{"compound": "wurtzite boron monophosphide", "space_group": "P6_3mc, hexagonal", "method": "vdW-DF-C09", "volume of the unit cell (4 atoms) [Å³]": 47.61}
{"compound": "Al3P2As", "space_group": "P3m1, trigonal", "method": "GGA-PBE", "conventional cell volume [Å³]": 130.7, "number of atoms in the cell": 6}
{"compound": "Sn3Ge4S3Se4", "space_group": "R3m, rhombohedral", "method": "GGA-PBEsol", "cell volume (hexagonal axes, Z = 3) [Å³]": 944.7, "volume per atom [Å³]": 22.49}
{"compound": "Y3Al4", "space_group": "Cmcm, orthorhombic", "method": "r²SCAN", "unit cell volume (Z = 4) [Å³]": 658.0}
{"compound": "hafnium diantimonide", "space_group": "P4/nmm, tetragonal", "method": "PET-MAD-S 1.6 (machine-learned potential)", "unit cell volume (Z = 2) [Å³]": 145.1}
{"compound": "MgGaBO4", "space_group": "Imma", "method": "r²SCAN", "unit cell volume (Z = 4) [Å³]": 231.3}
{"compound": "β1-NiZn", "method": "GGA-PBEsol", "conventional cell volume [Å³]": 22.87, "number of formula units Z": 1}
{"compound": "Cs3CrO8", "space_group": "I-42m, tetragonal", "method": "r²SCAN", "volume of the unit cell [Å³]": 436.9, "number of atoms in the cell": 24, "volume per atom [Å³]": 18.21}
{"compound": "Mg4RhPd", "space_group": "F-43m, cubic", "method": "r²SCAN", "unit cell volume [Å³]": 1709, "number of formula units Z": 16, "volume per atom [Å³]": 17.80}
{"compound": "Ba3IrCr2O9", "space_group": "P6_3/mmc, hexagonal", "method": "PBE+U", "unit cell volume [Å³]": 405.9, "number of formula units Z": 2, "volume per atom [Å³]": 13.53}
{"compound": "K2NiAs2", "space_group": "Cmcm", "method": "DFT-LDA", "cell volume (20 atoms) [Å³]": 486.3}
{"compound": "CaMg7Zn56O64", "space_group": "Cm, monoclinic", "method": "r²SCAN", "unit cell volume (256 atoms) [Å³]": 3041}
{"compound": "CaAg3Ti4O12", "space_group": "Im-3", "method": "r²SCAN", "volume of the unit cell [Å³]": 435.6, "number of atoms in the cell": 40}
{"compound": "wurtz-stannite Cu2HgSiSe4", "method": "r²SCAN", "unit cell volume [Å³]": 360.5, "number of atoms in the cell": 16}
{"compound": "rutile zinc(II) fluoride", "space_group": "P4_2/mnm, tetragonal", "method": "revPBE", "unit cell volume [Å³]": 75.96, "number of atoms in the cell": 6}
{"compound": "NbZrV2Si4", "space_group": "Pmm2, orthorhombic", "method": "MACE-MPA-0 (machine-learned potential)", "unit cell volume [Å³]": 121.3, "number of atoms in the cell": 8}